| Crystal | Space group | Theory | Result |
|---|---|---|---|
| PtSSi | P213 | hybrid DFT (HSE06) | unit cell volume 192.7 Å³; number of formula units Z 4 |
| AgTe2Y | P212121 | DFT (r2SCAN) | unit cell volume (16 atoms) 480.8 Å³ |